Calculated properties

Rb3LuBr5Cl (space group P1) | DFT (PBEsol) | average high-frequency dielectric constant: 2.794 | n_∞ (orientational average): 1.671